Computed values

| formula | space group | case | method | remark | result |
|---|---|---|---|---|---|
| wurtzite gallium(III) nitride | - | complex formed by substitutional Mn on the Ga site and a Be interstitial defect | r2SCAN | - | transition level above valence band (+3/+2) -0.05 eV; transition level above valence band (+2/+1) 0.50 eV |
| Ni3Sb2 (nickel antimonide) | Ibam | using the Pd3Sb2 cell parameters | PBEsol+DMFT | - | largest lasting moment of a d shell in the paramagnet 0.099 μB; largest instantaneous moment of a d shell 1.003 μB; mass enhancement of the quasiparticles 1.478 |
| intermetallic Y5Au4In | P4/mmm | - | r2SCAN | - | mean Bader basin volume (Y) 16.1 Å³; mean Bader basin volume (Au) 30.9 Å³; mean Bader basin volume (In) 33.8 Å³ |
| ZrNiGe (zirconium nickel germanide) | Pnma | electrons | r2SCAN with spin–orbit coupling | The undoped crystal's own electrons and holes change the coefficient by 10 μV/K or more up to 10²¹ per cm³ at 300 K, up to 10²¹ at 600 K and up to 10²¹ at 900 K, and the second set's often at heavier doping and lower temperature too. Those values hang on the overlap, and on giving electrons and holes the same relaxation time. HSE06 gives these bands no gap | highest power factor over relaxation time (300 K) 15 ×10¹⁰ W/(m K² s); highest power factor over relaxation time (600 K) 31 ×10¹⁰ W/(m K² s); highest power factor over relaxation time (900 K) 33 ×10¹⁰ W/(m K² s) |
| amorphous 70.1HfO2·16.2Sc2O3·13.6La2O3 | - | - | r2SCAN+rVV10 | a learned potential made the glass; this method failed its lab check; its conductivities tend to be low | Allen-Feldman thermal conductivity at 300 K 0.820 W/(m K); thermal diffusivity at 300 K 0.334 mm²/s |
| Mn3Ni20P6 (manganese nickel phosphide) | Fm-3m | - | r2SCAN | - | field gradient Vzz (P) 1.69 ×10²¹ V/m²; field gradient's asymmetry (P) 0.00 |
| F1 In1 O5 Se2 | C2221 | - | r2SCAN | - | electron density of states mass 1.5 m_e; effective density of conduction states at 300 K 4.6e+19 per cm³; distance to the next conduction band 0.00 eV; hole mass 3.8 m_e; hole density of states mass 6.4 m_e; effective density of valence states at 300 K 4.1e+20 per cm³ |
| intermetallic Mg5RhAg4 | P4/mmm | - | r2SCAN | - | reflectance (450 nm) 69 %; reflectance (550 nm) 72 %; reflectance (633 nm) 70 %; reflectance (650 nm) 71 % |